Calculated properties

Within r²SCAN+U, tetragonal spinel MnV2O4 (I41/a, no. 88) is found to have an electron mass (in the ab plane) of 15 m_e.